Pm-3m TbHg(100) on I4/mmm Ca2ZnN2(001) by r2SCAN+rVV10 with HSE06 band edges (remark: this method failed a lab check: a barrier's change between two metals on one substrate; 4f levels left out) → Schottky barrier height for electrons 0.31 eV, Schottky barrier height for holes 1.29 eV
BaSr3Co4O12 (space group P1, triclinic) by r2SCAN+U → main component Vzz of the EFG tensor at Ba 12.0 ×10²¹ V/m², EFG asymmetry parameter η at the Ba site 0.09, Ba quadrupolar coupling constant CQ (absolute value) 68.5 MHz, Ba NQR frequency ν_NQR (highest line) 34.3 MHz
TaPd2Se3 (space group P21/m, monoclinic) by r2SCAN+rVV10 → Pd 4d partial density of states at the Fermi level per eV per Pd atom 0.45, Ta 5d partial density of states at the Fermi level per eV per Ta atom 0.24, Se 4p partial density of states at the Fermi level per eV per Se atom 0.41
CaEuAuN (space group Cmcm) by HSE06 → calculated band gap Eg 0.00 eV
CsTlHfCl6 (space group P-31c, trigonal) by r2SCAN+rVV10 → energy above the hull (EAH) 90 meV per atom, cohesive energy 4.00 eV atom⁻¹, crystal density 3.84 g/cm^3, formation energy with SOC -2.013 eV atom⁻¹
La2U2O7 (space group Fd-3m) by r2SCAN+U → U spin moment magnitude (with SOC) 1.54 μ_B, net spin magnetisation including spin-orbit coupling 3.80 μB per formula unit
CaMnP4O12 (space group C2/c, monoclinic), at 300 K by r2SCAN+U → lattice thermal conductivity (kL) 1.1 W m-1 K-1, kL (no isotope scattering) 1.1 W m-1 K-1, κL at 100 nm grain size 1.1 W m-1 K-1, constant-volume heat capacity 1.98 MJ/(m³ K)
Ge3SeS2 (space group P21/m, monoclinic) by r2SCAN+rVV10 → √⟨u²⟩ per Cartesian component for Ge at 0 K 0.052 Å, √⟨u²⟩ per Cartesian component for Se at 0 K 0.048 Å, √⟨u²⟩ per Cartesian component for S at 0 K 0.058 Å